First-principles data

* CrAlCa$_2$O$_5$ (Ima2): r²SCAN+U bulk over shear modulus 1.79, longitudinal sound speed 8.32 km/s, transverse sound speed 4.71 km/s, mean sound speed 5.24 km/s, Debye temperature 685 K, minimum lattice thermal conductivity 1.9 W/(m K)
* SnAu$_5$Mg$_6$ (Immm): r2SCAN meta-GGA (remark: metallic, and in good metals electrons carry most of the heat) bulk over shear modulus 2.96, longitudinal sound speed 3.57 km/s, transverse sound speed 1.72 km/s, mean sound speed 1.94 km/s, Debye temperature 219 K, minimum lattice thermal conductivity 0.56 W/(m K)
* PdSnB$_2$O$_6$ (P$\bar{1}$): r2SCAN meta-GGA bulk over shear modulus 2.07, longitudinal sound speed 6.51 km/s, transverse sound speed 3.53 km/s, mean sound speed 3.94 km/s, Debye temperature 535 K, minimum lattice thermal conductivity 1.6 W/(m K)
* TiHf$_3$Sc$_2$N$_6$ (C2/m): r2SCAN meta-GGA (remark: metallic, and in good metals electrons carry most of the heat) bulk over shear modulus 1.36, longitudinal sound speed 7.27 km/s, transverse sound speed 4.43 km/s, mean sound speed 4.89 km/s, Debye temperature 651 K, minimum lattice thermal conductivity 1.8 W/(m K)
* Ga$_3$ZnAu$_4$Sr$_2$ (P$\bar{4}$m2): r2SCAN meta-GGA (remark: metallic, and in good metals electrons carry most of the heat) bulk over shear modulus 3.93, longitudinal sound speed 3.29 km/s, transverse sound speed 1.43 km/s, mean sound speed 1.62 km/s, Debye temperature 174 K, minimum lattice thermal conductivity 0.45 W/(m K)
* PtIr$_9$V$_2$ (P4/mmm): r2SCAN meta-GGA (remark: metallic, and in good metals electrons carry most of the heat) bulk over shear modulus 1.67, longitudinal sound speed 5.58 km/s, transverse sound speed 3.22 km/s, mean sound speed 3.57 km/s, Debye temperature 441 K, minimum lattice thermal conductivity 1.1 W/(m K)
* IrSb$_3$S$_6$ (P2$_1$/m): r²SCAN+rVV10 bulk over shear modulus 1.75, longitudinal sound speed 3.46 km/s, transverse sound speed 1.97 km/s, mean sound speed 2.19 km/s, Debye temperature 231 K, minimum lattice thermal conductivity 0.52 W/(m K)
* UTm$_6$O$_{12}$ (R$\bar{3}$): r2SCAN meta-GGA bulk over shear modulus 2.38, longitudinal sound speed 5.11 km/s, transverse sound speed 2.65 km/s, mean sound speed 2.97 km/s, Debye temperature 372 K, minimum lattice thermal conductivity 1.0 W/(m K)
* Sn$_2$Te$_3$ (Pnma): r²SCAN+rVV10 bulk over shear modulus 1.52, longitudinal sound speed 2.54 km/s, transverse sound speed 1.50 km/s, mean sound speed 1.66 km/s, Debye temperature 154 K, minimum lattice thermal conductivity 0.30 W/(m K)
* Al$_4$Pd$_2$CaSr (Amm2): r2SCAN meta-GGA (remark: metallic, and in good metals electrons carry most of the heat) bulk over shear modulus 1.60, longitudinal sound speed 4.91 km/s, transverse sound speed 2.86 km/s, mean sound speed 3.18 km/s, Debye temperature 341 K, minimum lattice thermal conductivity 0.77 W/(m K)
* Zr4Ni3Pt (Pmm2): r2SCAN meta-GGA (remark: metallic, and in good metals electrons carry most of the heat) bulk over shear modulus 3.60, longitudinal sound speed 4.90 km/s, transverse sound speed 2.21 km/s, mean sound speed 2.49 km/s, Debye temperature 286 K, minimum lattice thermal conductivity 0.77 W/(m K)
* RhSc$_5$ (C2/m): r2SCAN meta-GGA (remark: metallic, and in good metals electrons carry most of the heat) bulk over shear modulus 1.80, longitudinal sound speed 5.38 km/s, transverse sound speed 3.04 km/s, mean sound speed 3.38 km/s, Debye temperature 358 K, minimum lattice thermal conductivity 0.81 W/(m K)